According to r2SCAN meta-GGA, AgSn (Cmcm, no. 63) has a formation energy relative to the convex hull of 130 meV atom⁻¹, a cohesion energy of 2.94 eV per atom, a N(EF) of 0.35 per eV per atom, an unrenormalized Sommerfeld coefficient γ0 of 1.68 mJ/(mol K²), a calculated density of 8.49 g/cm3 and a formation energy with SOC of 0.134 eV per atom.

According to r2SCAN meta-GGA, NbNi4Rh (F-43m, no. 216) has a formation energy relative to the convex hull of 0.0 meV atom⁻¹, a cohesion energy of 5.34 eV per atom, a N(EF) of 0.61 per eV per atom, an unrenormalized Sommerfeld coefficient γ0 of 8.70 mJ/(mol K²) and a calculated density of 9.91 g/cm3.